r2SCANh+SOC predicts that Mg<sub>2</sub>Zn<sub>4</sub>Se<sub>3</sub>S<sub>2</sub>Te [P1, triclinic] has an E<sub>mix</sub> (ref. Mg<sub>2</sub>Zn<sub>4</sub>S<sub>5</sub>Te and Mg<sub>2</sub>Zn<sub>4</sub>Se<sub>5</sub>Te, both P3) of 6.264 meV/atom.